Simulation summary

A Br-for-N substitution in beta-trisilicon tetranitride (on the 2c lattice site with fractional coordinates 1/3, 2/3, 0.25) was studied in DFT-HSE06 (remark: further charges may be stable), where its Franck–Condon shift for hole capture at charge 0 equals 1.13 eV, its average phonon energy ⟨ħω⟩ for hole trapping at a defect of charge 0 equals 74 meV, its classical activation barrier to radiationless hole capture at a centre of charge 0 equals 0.81 eV, its peak photon energy emitted if hole capture by the 0 charge state is radiative equals 1.92 eV and its PL FWHM (300 K, hole capture, initial charge 0) equals 0.72 eV.